First-principles data

r²SCAN predicts that orthorhombic Mg2ZnS3 (Cmc21, no. 36) has a hydrostatic piezoelectric coefficient of 0.3 pC/N, a least principal strain coefficient in a field along the polar axis of -4.0 pC/N, a largest piezoelectric shear coefficient of 10.9 pC/N, a largest coupling of a shear thickness vibration of 5.1 % and a sensing figure of a clamped film of 6.6 GV/m.
r²SCAN predicts that orthorhombic MgAl2GeN4 (Pmn21, no. 31) has a hydrostatic piezoelectric coefficient of 0.5 pC/N, a least principal strain coefficient in a field along the polar axis of -2.6 pC/N, a largest piezoelectric shear coefficient of 6.5 pC/N and a largest coupling of a shear thickness vibration of 6.4 %.